Computed values

formula; symmetry; case; method; lowest optical phonon at the zone centre (negative if imaginary) [cm⁻¹]
monoclinic Ca₃Sn₂PbTe₆ (calcium tin lead telluride); C2/m, #12; +1% biaxial strain in the (001) plane; DFT-HSE06; -46.12